DFT results

[r²SCAN] intermetallic Mg5PdAg4 (space group P4/mmm): d_NN(Mg–Pd) = 2.75 angstrom, d_NN(Mg–Ag) = 2.86 angstrom
[HSE] vanadium oxide V8O (space group P42/mnm): E_form = -0.57 eV atom⁻¹